First-principles data

HfTiCN (P4/mmm) | DFT (LDA) | cell volume 42.15 Å³ | number of atoms in the cell 4 | volume per atom 10.54 Å³
SnZrBa$_4$O$_8$ (Cmmm) | DFT-PBEsol | cell volume 457.7 Å³ | number of formula units Z 2
Sn$_2$Fr$_4$S$_5$ (Cm) | DFT (r2SCAN) | cell volume 889.5 Å³ | number of formula units Z 2 | volume per atom 40.43 Å³
InRhHf$_4$ (P4/mmm) | DFT (r2SCAN) | unit cell volume 122.1 Å³ | number of formula units Z 1 | volume per atom 20.36 Å³
hexagonal close-packed Pd | DFT-PBEsol | unit cell volume 29.21 Å³ | number of atoms in the cell 2
CuSn4 (Ccce) | DFT-PBEsol | unit cell volume (Z = 4) 466.8 Å³
NbSTe (P$\bar{6}$m2) | PBE+D3(BJ) | unit cell volume 128.1 Å³ | number of atoms in the cell 6
Ni$_4$PtPd$_2$Mn (P4/mmm) | DFT-PBEsol | unit cell volume (8 atoms) 99.40 Å³
Ag$_{15}$Ba$_{16}$Sb$_{15}$PH (Amm2) | HSEsol | cell volume V (96 atoms) 2907 Å³
Al$_4$Ga$_3$LiCa$_2$ (P$\bar{4}$m2) | DFT-PBEsol | cell volume V (10 atoms) 195.7 Å³
RuTiSr$_2$O$_6$ (P4/mmm) | DFT (r2SCAN) | cell volume V (10 atoms) 120.1 Å³
ordered BBr$_{0.5}$I$_{2.5}$ (Pm) | PBEsol+D3(BJ) | cell volume 262.7 Å³ | number of atoms in the cell 8
antifluorite K$_2$Te | DFT (r2SCAN) | unit cell volume 548.2 Å³ | number of formula units Z 4
VRb$_2$Cl$_6$ (I4/mmm) | DFT-PBE | unit cell volume 530.6 Å³ | number of atoms in the cell 18
NiFeMn$_2$ (P4/mmm) | SevenNet-l3i5 (machine-learned potential) (remark: doubtful: it relaxed to a cell whose proportions differ from the given one's by over 8%) | unit cell volume (Z = 1) 46.19 Å³
tetragonal PdO (P4$_2$/mmc) | MACE-MPA-0 (machine-learned potential) | cell volume (Z = 2) 51.91 Å³